Computed values

Crystal, Symmetry, Case, Theory, Remark, Magnetic moment [μB/atom]
Sn(NH₃)ICl, P1̄, -, rev-vdW-DF2, -, 0.00
FrCrS2, R-3m, -, r2SCAN, -, 0.75
FeCo4Pd2Pt3, Pmm2, at 10 GPa, vdW-DF2, -, 1.14
MnZr3O8, R-3m, -, HSE06, -, 0.25
Ba₂FeNbO₆, P4/mmm, "33% unlike-species pairs, P4/mmm ordering", mBEEF, -, 0.48
HfTaV₂O₆, R3, under an applied pressure of 15 GPa, r2SCAN, -, 0.10
β-Rh₂O₃, -, -, r2SCAN, -, 0.00
Ti5TaCo6, Cmmm, -, r2SCAN, -, 0.53
(110)-oriented WMn₂Ga surface, P4/mmm, slab thickness = 4.2 Å, r2SCAN, -, 1.27
ordered Mn₃Ge₀.₅Si₀.₅, C2/m, -, r2SCAN, the magnetic order is undecided, 0.00
Sr₂AlGeO₆, Fm3̄m, -, r2SCAN, the magnetic order is undecided, 0.08
Pu(HF₂)F₂, Cmcm, -, r2SCAN, -, 0.00
YCo₃Cu₂, P6/mmm, -, r2SCAN, -, 0.00
K₃NO₄, Pnma, -, HSE06, -, 0.00
Ti₃W₁₀C₁₃, R3̄m, -, r2SCAN, -, 0.00
Cu2FeBr4, I-42m, -, r²SCAN+U+rVV10, -, 0.57
Ca₂CuO₃, Immm, -, HSEsol, in its own antiferromagnetic order, 0.00
Mn₃Ir₄Ga, Pmmm, -, r2SCAN, -, 0.00
KAg₂CeI₆, R3̄, -, r²SCAN+U, -, 0.10
Sm₂Mn₃Sb₄S₁₂, C2/m, -, PBE, in its own antiferromagnetic order; 4f moments left out, 0.00
Ti₂GeO₅, P4/nmm, -, r²SCAN+U, -, 0.00
ErPd₅As, P4/mmm, -, r2SCAN, 4f moments left out, 0.00
AgAlPo2, I-42d, -, HSE06+D3, -, 0.00
Ba₂VF₈, C2/m, -, r²SCAN+U, -, 0.09